Calculated properties

| Compound | Space group | Functional | Result |
|---|---|---|---|
| La3Ni2B2N3 | I4/mmm, #139 | r²SCAN | size of the B NMR quadrupolar coupling CQ 1.47 MHz; highest pure quadrupole resonance frequency of boron 0.734 MHz |
| SrAu2In | P6_3/mmc, #194 | r²SCAN | size of the In NMR quadrupolar coupling CQ 278 MHz; highest pure quadrupole resonance frequency of indium 46.4 MHz |
| BaEuGa4O8 | Imm2, #44 | r²SCAN | size of the Eu NMR quadrupolar coupling CQ 269 MHz; highest pure quadrupole resonance frequency of europium 76.5 MHz; zz component of the Ga electric-field-gradient tensor in its principal axis system 2.47 ×10²¹ V/m²; ηQ(Ga) 0.72; size of the Ga NMR quadrupolar coupling CQ 10.2 MHz; highest pure quadrupole resonance frequency of gallium 5.52 MHz |
| CaSO3 | Ama2, #40 | r²SCAN | size of the S NMR quadrupolar coupling CQ 34.6 MHz; highest pure quadrupole resonance frequency of sulfur 17.3 MHz |
| NaAlH3BP2O10 | C2/c, #15 | r²SCAN | size of the Al NMR quadrupolar coupling CQ 3.11 MHz; highest pure quadrupole resonance frequency of aluminum 0.889 MHz; zz component of the B electric-field-gradient tensor in its principal axis system -0.172 ×10²¹ V/m²; ηQ(B) 0.58; size of the B NMR quadrupolar coupling CQ 0.169 MHz; highest pure quadrupole resonance frequency of boron 0.089 MHz |
| Y6InSe3S2 | C2/m, #12 | r²SCAN | size of the S NMR quadrupolar coupling CQ 1.27 MHz; highest pure quadrupole resonance frequency of sulfur 0.723 MHz |
| Ba3PdBi | P2_1/m, #11 | r²SCAN+rVV10 | size of the Bi NMR quadrupolar coupling CQ 148 MHz; highest pure quadrupole resonance frequency of bismuth 24.6 MHz |
| GaCrF6 | R-3 | r²SCAN+U | size of the Cr NMR quadrupolar coupling CQ 0.941 MHz; highest pure quadrupole resonance frequency of chromium 0.470 MHz; zz component of the F electric-field-gradient tensor in its principal axis system 13.8 ×10²¹ V/m²; ηQ(F) 0.27 |